First-principles data

Ca2MoO5 in C2; r²SCAN; density of states effective mass for electrons: 13 m0; conduction band effective density of states Nc at 300 K: 1.2e+21 per cm³; energy separation to the next conduction band: 0.01 eV; hole eff. mass: 2.7 m0; mdh*: 4.6 m0; effective density of states in the valence band at 300 K: 2.5e+20 per cm³